At the r2SCAN+DMFT at 600 K with a fixed double counting level, Co4NiPt3 in #139 (double counting: fixed, bands: r2scan, kelvin: 600) shows a relative DMFT spectral weight of the magnetic ions at the poorer gap edge (taken as 0 for no gap or a gap set by a wide band) of 0.00 %.